DFT results

| formula | symmetry | case | theory | lowest optical-branch frequency at the BZ center (negative for an imaginary mode) [1/cm] |
|---|---|---|---|---|
| stannite-type Cu₂HgSiTe₄ | - | +2% biaxial strain in the (110) plane | PET-MAD-S 1.6+D3(BJ) (machine-learned potential) | 34.51 |
| AlLa₅Mg₄ | P4/mmm | - | DFT (PBEsol) | 44.79 |
| D019 Ni₃Sn | - | - | DFT (PBEsol) | 103.2 |
| InO₈V₂Y | I4̄ | - | SevenNet-0 (machine-learned potential) | 110.3 |